{"compound": "orthorhombic BaGeO3", "system": "nitrogen atom occupying an oxygen lattice site, Wyckoff site 4a, x = 0.21, y = 0.29, z = 0.95", "method": "DFT-HSE06", "charge-state transition level (+2/+1) referenced to the VBM [eV]": 1.11, "charge-state transition level (+2/+1) under the CBM [eV]": 4.37, "charge-state transition level (+1/0) referenced to the VBM [eV]": 1.90, "charge-state transition level (+1/0) under the CBM [eV]": 3.58, "charge-state transition level (0/-1) referenced to the VBM [eV]": 2.26, "charge-state transition level (0/-1) under the CBM [eV]": 3.23}
{"compound": "diamond cubic Si", "space_group": "Fd-3m", "system": "Sn on Si's site next to interstitial Co", "method": "DFT-r2SCAN", "remark": "at or just beyond a band edge in HSE06", "charge-state transition level (+1/0) referenced to the VBM [eV]": 0.56}
{"compound": "GaTeCl", "space_group": "Pnnm", "system": "Ga vacancy", "method": "DFT-HSE06", "remark": "further charges may be stable", "charge-state transition level (+1/0) referenced to the VBM [eV]": 0.70, "charge-state transition level (+1/0) under the CBM [eV]": 2.33, "charge-state transition level (0/-1) referenced to the VBM [eV]": 1.30, "charge-state transition level (0/-1) under the CBM [eV]": 1.73, "charge-state transition level (-1/-3) referenced to the VBM [eV]": 2.36, "charge-state transition level (-1/-3) under the CBM [eV]": 0.67}
{"compound": "rhombohedral MgAl2Se4", "space_group": "R-3m", "system": "native aluminum interstitial", "method": "DFT-HSE06", "remark": "further charges may be stable", "charge-state transition level (+3/+2) referenced to the VBM [eV]": 0.62, "charge-state transition level (+3/+2) under the CBM [eV]": 1.46, "charge-state transition level (+2/+1) referenced to the VBM [eV]": 0.68, "charge-state transition level (+2/+1) under the CBM [eV]": 1.40, "charge-state transition level (+1/0) referenced to the VBM [eV]": 2.04, "charge-state transition level (+1/0) under the CBM [eV]": 0.04}
{"compound": "bixbyite In2O3", "space_group": "Ia-3", "system": "complex formed by a hafnium atom occupying an indium lattice site and a missing indium atom", "method": "DFT-HSE06", "remark": "the host may rearrange around Hf_In–v_In(+1)", "charge-state transition level (+1/-2) referenced to the VBM [eV]": 1.76, "charge-state transition level (+1/-2) under the CBM [eV]": 0.84}
{"compound": "defect chalcopyrite HgAl2Se4", "space_group": "I-4", "system": "Mn on Al's site, site 2c at 0 0.5 0.25", "method": "r2SCAN with HSE06 band edges", "remark": "further charges may be stable", "charge-state transition level (+2/+1) referenced to the VBM [eV]": 0.26, "charge-state transition level (+2/+1) under the CBM [eV]": 2.15, "charge-state transition level (+1/0) referenced to the VBM [eV]": 0.56, "charge-state transition level (+1/0) under the CBM [eV]": 1.85, "charge-state transition level (0/-1) referenced to the VBM [eV]": 0.94, "charge-state transition level (0/-1) under the CBM [eV]": 1.47}
{"compound": "MgZnSe2", "space_group": "Cm", "system": "interstitial Se", "method": "r2SCAN+rVV10 with HSE06 band edges", "charge-state transition level (+2/+1) referenced to the VBM [eV]": 0.20, "charge-state transition level (+2/+1) under the CBM [eV]": 2.80, "charge-state transition level (+1/0) referenced to the VBM [eV]": 0.30, "charge-state transition level (+1/0) under the CBM [eV]": 2.69, "charge-state transition level (0/-2) referenced to the VBM [eV]": 2.79, "charge-state transition level (0/-2) under the CBM [eV]": 0.20}
{"compound": "Al2Se3", "space_group": "Cc", "system": "Al vacancy, site 4a at 0 0.08 0", "method": "DFT-HSE06", "charge-state transition level (+1/0) referenced to the VBM [eV]": 0.13, "charge-state transition level (+1/0) under the CBM [eV]": 2.84, "charge-state transition level (0/-1) referenced to the VBM [eV]": 0.62, "charge-state transition level (0/-1) under the CBM [eV]": 2.35, "charge-state transition level (-1/-2) referenced to the VBM [eV]": 2.00, "charge-state transition level (-1/-2) under the CBM [eV]": 0.97}
{"compound": "rhombohedral NaBa3TaO6", "space_group": "R-3c", "system": "tungsten atom occupying a tantalum lattice site", "method": "DFT-HSE06", "charge-state transition level (+1/0) referenced to the VBM [eV]": 3.72, "charge-state transition level (+1/0) under the CBM [eV]": 1.20, "charge-state transition level (0/-1) referenced to the VBM [eV]": 4.29, "charge-state transition level (0/-1) under the CBM [eV]": 0.63, "charge-state transition level (-1/-2) referenced to the VBM [eV]": 4.77, "charge-state transition level (-1/-2) under the CBM [eV]": 0.15}
{"compound": "LiNbO3-type MgSnO3", "system": "hydrogen interstitial", "method": "DD-RSH-CAM", "charge-state transition level (+1/0) referenced to the VBM [eV]": 5.52, "charge-state transition level (+1/0) under the CBM [eV]": 0.04}
{"compound": "SrTiO3", "space_group": "Imma", "system": "interstitial O", "method": "DFT-HSE06", "remark": "further charges may be stable; By its imaginary polar vibration the perfect crystal would distort at 0 K, and these numbers are for the undistorted form", "charge-state transition level (0/-2) referenced to the VBM [eV]": 2.23, "charge-state transition level (0/-2) under the CBM [eV]": 1.16}
{"compound": "orthorhombic Mg2SnGeN4", "space_group": "Pmn2_1", "system": "lithium atom occupying a magnesium lattice site", "method": "DD-RSH-CAM", "remark": "further charges may be stable", "charge-state transition level (+1/0) referenced to the VBM [eV]": 0.22, "charge-state transition level (+1/0) under the CBM [eV]": 3.07, "charge-state transition level (0/-1) referenced to the VBM [eV]": 1.47, "charge-state transition level (0/-1) under the CBM [eV]": 1.82}
{"compound": "hexagonal Tb3CuSiSe7", "space_group": "P6_3", "system": "magnesium atom occupying a copper lattice site", "method": "DFT-HSE06", "remark": "4f levels left out", "charge-state transition level (+1/0) referenced to the VBM [eV]": 2.32, "charge-state transition level (+1/0) under the CBM [eV]": 0.03}
{"compound": "skutterudite Co2Ge3S3", "system": "fluorine atom occupying a sulfur lattice site, site (0.02, 0.84, 0.83), multiplicity 18, Wyckoff letter f", "method": "r2SCAN with HSE06 band edges", "remark": "further charges may be stable", "charge-state transition level (+1/0) referenced to the VBM [eV]": 0.90, "charge-state transition level (+1/0) under the CBM [eV]": 0.29, "charge-state transition level (0/-1) referenced to the VBM [eV]": 1.03, "charge-state transition level (0/-1) under the CBM [eV]": 0.16}
{"compound": "4H-SiC", "space_group": "P6_3mc", "system": "complex formed by a chlorine atom occupying a carbon lattice site and a nitrogen atom occupying a carbon lattice site", "method": "DFT-HSE06", "charge-state transition level (+3/+2) referenced to the VBM [eV]": 1.38, "charge-state transition level (+3/+2) under the CBM [eV]": 1.76, "charge-state transition level (+2/+1) referenced to the VBM [eV]": 2.31, "charge-state transition level (+2/+1) under the CBM [eV]": 0.83, "charge-state transition level (+1/0) referenced to the VBM [eV]": 2.56, "charge-state transition level (+1/0) under the CBM [eV]": 0.58}
{"compound": "a-Al42.86O42.86N14.29", "system": "hydrogen atom occupying an oxygen site, site average", "method": "DFT-r2SCAN", "remark": "the same calculation in HSE06 failed its lab check in oxides; a learned potential made the glass", "charge-state transition level (+1/0) referenced to the VBM [eV]": 3.26, "charge-state transition level (0/-1) referenced to the VBM [eV]": 2.68, "charge-state transition level (+1/-1) referenced to the VBM [eV]": 2.97}
{"compound": "Ba3W2O9", "space_group": "R-3c", "system": "C on O's site, site 36f at -0.0 0.16 0.09", "method": "r2SCAN with HSE06 band edges", "remark": "further charges may be stable", "charge-state transition level (+2/-1) referenced to the VBM [eV]": 3.02, "charge-state transition level (+2/-1) under the CBM [eV]": 1.99, "charge-state transition level (-1/-2) referenced to the VBM [eV]": 3.03, "charge-state transition level (-1/-2) under the CBM [eV]": 1.98}
{"compound": "In2AlSb3", "space_group": "I-4m2", "system": "Mn on In's site", "method": "r2SCAN+rVV10 with HSE06 band edges", "charge-state transition level (0/-1) referenced to the VBM [eV]": 0.12, "charge-state transition level (0/-1) under the CBM [eV]": 0.82}
{"compound": "polar orthorhombic HfO2", "space_group": "Pca2_1", "system": "complex formed by a silicon atom occupying a hafnium lattice site and a tantalum atom occupying a hafnium lattice site", "method": "DFT-r2SCAN", "remark": "the host may rearrange around Si_Hf–Ta_Hf(+3)", "charge-state transition level (+3/+2) referenced to the VBM [eV]": -0.28}
{"compound": "KLi4NbO5", "space_group": "P-1", "system": "interstitial O", "method": "DFT-HSE06", "remark": "further charges may be stable", "charge-state transition level (+2/0) referenced to the VBM [eV]": 0.68, "charge-state transition level (+2/0) under the CBM [eV]": 4.91, "charge-state transition level (0/-2) referenced to the VBM [eV]": 3.11, "charge-state transition level (0/-2) under the CBM [eV]": 2.48}
{"compound": "orthorhombic Ra2B5O9I", "space_group": "Pnn2", "system": "beryllium atom occupying a boron lattice site, 4c position, (x, y, z) = (0.18, 0.3, 0.5)", "method": "DD-RSH-CAM", "remark": "further charges may be stable", "charge-state transition level (0/-1) referenced to the VBM [eV]": 1.89, "charge-state transition level (0/-1) under the CBM [eV]": 4.95}
{"compound": "triclinic LiNbAs2O7", "space_group": "P1", "system": "missing oxygen atom, Wyckoff site 1a, x = 0.96, y = 0.01, z = 0.64", "method": "r2SCAN with HSE06 band edges", "remark": "From another starting structure this defect rearranged the whole cell, so a lower form exists, its energies are upper limits, and its levels may be wrong", "charge-state transition level (+2/0) referenced to the VBM [eV]": 1.91, "charge-state transition level (+2/0) under the CBM [eV]": 2.38, "charge-state transition level (0/-2) referenced to the VBM [eV]": 2.84, "charge-state transition level (0/-2) under the CBM [eV]": 1.45}
{"compound": "tetragonal Ga2SiSe", "space_group": "I-42d", "system": "nitrogen atom occupying a silicon lattice site", "method": "DD-RSH-CAM", "charge-state transition level (+1/0) referenced to the VBM [eV]": 1.36, "charge-state transition level (+1/0) under the CBM [eV]": 0.46, "charge-state transition level (0/-1) referenced to the VBM [eV]": 1.40, "charge-state transition level (0/-1) under the CBM [eV]": 0.43}
{"compound": "monoclinic InGaZnO4", "space_group": "P2/m", "system": "complex formed by a nitrogen atom occupying an oxygen lattice site and a zinc-on-gallium antisite defect, alloy with ordered site occupancy", "method": "DFT-HSE06", "remark": "the host may rearrange around N_O–Zn_Ga(+2)", "charge-state transition level (+2/-1) referenced to the VBM [eV]": 1.55, "charge-state transition level (+2/-1) under the CBM [eV]": 1.43}